First-principles data

| Compound | Space group | Theory | Remark | Lattice thermal conductivity anisotropy ratio κ_max/κ_min at 300 K (BTE, r2SCAN) | κ_lat along the lowest-conductivity axis (T = 300 K, r²SCAN) [W/(m K)] | Orientation-averaged phonon thermal conductivity at 300 K from r²SCAN Boltzmann transport calculations [W/(m K)] |
|---|---|---|---|---|---|---|
| Gd3YO6 | R-3, #148 | Boltzmann equation in r²SCAN | without scattering by spins | 1.10 | 9.50 | 10.13 |